DFT results

amorphous Si66La34 oxynitride with 26% N was studied in r2SCAN+rVV10 (remark: a learned potential made the glass), where its Cahill-Pohl minimum thermal conductivity at 300 K equals 0.98 W/(m K), its Cahill-Pohl minimum thermal conductivity at high temperature equals 1.1 W/(m K), its longitudinal speed of sound equals 5.53 km/s and its transverse speed of sound equals 2.98 km/s.

Within HSE06, Ag3Si2 in R-3m, #166 is found to have a density of states within about 0.2 eV of the Fermi level of 0.251 states/eV per atom.

Al3Zn3CuPd2 in P-62m, #189 was studied in r2SCAN, where its electrons per atom (filled shells, Al 3p) equals 2.7 and its band centre from the Fermi level (filled shells, Al 3p) equals -4.06 eV.

Within r2SCAN+rVV10, CaCsICl2 in P4/mmm, #123 is found to have a volume of 35.9 Å³/atom.

Within r2SCAN+rVV10, RbSe6 in C2/c, #15 is found to have a plasma frequency of 4.24 eV, a rms Fermi velocity of 12.7 ×10⁵ m/s, a resistivity times mean free path of 34.7 ×10⁻¹⁶ Ω m², a lowest plasma frequency of 0.13 eV, a highest plasma frequency of 7.33 eV and a resistivity times mean free path along best axis of 11.6 ×10⁻¹⁶ Ω m².

Within r2SCAN+rVV10, ordered SnTe0.75S0.25 in P2/c, #13 is found to have a density of 6.05 g/cm³, an energy above competing phases of 47 meV/atom and a cohesive energy of 3.35 eV/atom.

Bi3GaBa3 in Cmce, #64 was studied in r2SCAN+rVV10, where its electron mass (along c) equals 0.36 m_e, its electron mass (along a) equals 0.48 m_e and its electron mass (along b) equals 0.55 m_e.

Within revTPSS, MnCr5 in Cmmm is found to have a density of states within about 0.2 eV of the Fermi level of 0.982 states/eV per atom.

CaSr12Ba5 in Cmmm, #65 was studied in r2SCAN, where its field gradient Vzz (Ca) equals 0.25 ×10²¹ V/m², its field gradient's asymmetry (Ca) equals 0.03, its quadrupole coupling size (Ca) equals 0.244 MHz and its highest NQR line (Ca) equals 0.052 MHz.

Within r2SCAN, Rh7W in Fm-3m, #225 is found to have a formation energy of -0.11 eV/atom.

Ba2NiUS5 in Cmc21 was studied in r2SCAN+rVV10, where its mean Bader charge (Ba) equals 1.48 e, its mean Bader charge (Ni) equals 0.69 e, its mean Bader charge (U) equals 2.09 e and its mean Bader charge (S) equals -1.15 e.

Within r2SCAN, Zr2Cu2GeSiP2 in P-4m2 is found to have an absorption of a small sphere in water (400 to 700 nm) of 12 μm²/μm³ and an absorption of a small sphere in water (700 to 1350 nm) of 4.8 μm²/μm³.

Within r2SCAN, SrSnO3 in Pnma (remark: a coarse k-mesh leaves it low) is found to have an electronic permittivity of 4.0.

Within r2SCAN, Zr3HfO in P-1, #2 is found to have a formation energy of -1.21 eV/atom.

Within r2SCAN, Ni2TiSi2 in I4/mmm, #139 is found to have a lowest optical phonon at the zone centre (negative if imaginary) of 168.2 cm⁻¹.

CrSc3Na3O8 in R-3m, #166 was studied in r2SCAN+U, where its field gradient Vzz (Na) equals -1.10 ×10²¹ V/m², its field gradient's asymmetry (Na) equals 0.07, its quadrupole coupling size (Na) equals 2.76 MHz, its highest NQR line (Na) equals 1.38 MHz, its field gradient Vzz (Sc) equals 3.95 ×10²¹ V/m² and its field gradient's asymmetry (Sc) equals 0.01.

Rh3Ni2Co4 in C2/m, #12 was studied in r2SCAN, where its mean Bader charge (Co) equals 0.24 e, its mean Bader charge (Ni) equals 0.00 e and its mean Bader charge (Rh) equals -0.32 e.

Within r2SCAN, La4AgZn3 in P4/mmm is found to have a states at the Fermi level per eV per atom of its element (La 5d) of 1.39, a states at the Fermi level per eV per atom of its element (La 4f) of 0.12, a states at the Fermi level per eV per atom of its element (Ag 4d) of 0.067 and a states at the Fermi level per eV per atom of its element (Zn 3d) of 0.020.

Within r2SCAN+rVV10, C9H15NO3 in P21, #4 is found to have a volume of 8.2 Å³/atom.

Zn2Ag4CaSr5 in C2/m, #12 (under 2 GPa) was studied in r2SCAN, where its lowest optical phonon at the zone centre (negative if imaginary) equals 34.26 cm⁻¹.

Holes in Sc2O3 in R-3c was studied in r2SCAN + spin-orbit coupling (remark: The holes are so heavy that they may hop rather than move in bands, which the calculation assumes), where its highest power factor over relaxation time (300 K) equals 28 ×10¹⁰ W/(m K² s), its highest power factor over relaxation time (600 K) equals 40 ×10¹⁰ W/(m K² s) and its highest power factor over relaxation time (900 K) equals 41 ×10¹⁰ W/(m K² s).

Ta0.59Zr0.41O2.295 glass was studied in r2SCAN (remark: a learned potential made the glass), where its static dielectric constant equals 19.971.

Within r2SCAN+U+rVV10, Co2BiCsBr8 in R-3, #148 is found to have a mean electron effective mass of 12.00 m_e.

TaCu2Al in P63/mmc was studied in SOGGA, where its density of states within about 0.2 eV of the Fermi level equals 0.266 states/eV per atom.

Within r2SCAN, Au5Ag6Pd in Immm, #71 is found to have a field gradient Vzz (Pd) of 2.10 ×10²¹ V/m², a field gradient's asymmetry (Pd) of 0.02, a quadrupole coupling size (Pd) of 33.4 MHz and a highest NQR line (Pd) of 10.0 MHz.

A V_Au center in AuRbSe in Cmcm, #63 (at the chemical potential limit most favorable to the defect) was studied in r2SCAN+rVV10 with HSE06 band edges, where its formation energy with Fermi level at valence band top (charge +1) equals 0.62 eV, its formation energy with Fermi level at valence band top (charge 0) equals 0.87 eV and its formation energy with Fermi level at valence band top (charge -1) equals 1.48 eV.

A Cu_i center in Zn–Sn–O glass (20 at.% Zn, 20 at.% Sn and 60 at.% O) (site average) was studied in HSE06 (remark: this method missed its lab check; a learned potential made the glass), where its vertical level above valence band (charge +3 to +2) equals 1.43 eV, its vertical level below conduction band (charge +3 to +2) equals 1.07 eV, its vertical level above valence band (charge +1 to +2) equals 0.60 eV and its vertical level below conduction band (charge +1 to +2) equals 1.90 eV.

The (101) face of Mo5Ta4Ti in P4/mmm, #123 (film thickness 9.4 Å) was studied in PET-OMat-S (machine-learned potential), where its surface energy equals 2.88 J/m2.

C6H9BrN4O in P-1, #2 was studied in HSE06, where its computed least direct gap equals 4.38 eV and its computed band gap with spin-orbit coupling equals 4.36 eV.

C8H4BrN2OTl in P21/c was studied in r2SCAN+rVV10 shifted to the HSE06 gap, where its refractive index at long wavelengths equals 1.98, its electronic permittivity equals 3.92, its refractive index at 589 nm equals 2.09, its birefringence at long wavelengths equals 0.425, its birefringence at 589 nm equals 0.566 and its Abbe number equals 10.

Within r2SCAN, Ni5Co7 in Pmm2, #25 is found to have a density of states within about 0.4 eV of the Fermi level of 0.957 states/eV per atom, a spin polarisation near the Fermi level of -74.01 % and a largest spin moment on one atom of 1.901 μB.

C13H12ClNO2 in P-1, #2 was studied in HSE06, where its computed least direct gap equals 3.79 eV and its computed band gap with spin-orbit coupling equals 3.78 eV.